Simulation summary

With BEEF-vdW, we obtain for YF3 (P63/mmc) a cell volume V of 96.90 Å³ and a number of formula units Z of 2.

With MACE-MPA-0 (machine-learned potential), we obtain for La4Lu2O9 (P-3m1) a unit cell volume of 228.1 Å³, a number of atoms in the cell of 15 and a volume per atom of 15.21 Å³.

Calculations on hexagonal BaCuSi (P63/mmc) with r²SCAN yield a cell volume V of 150.7 Å³ and a number of atoms in the cell of 6.

With SCAN+rVV10, we obtain for rhombohedral Ag3AuS2 (R-3m) a unit cell volume (hexagonal axes, 18 atoms) of 441.7 Å³ and a volume per atom of 24.54 Å³.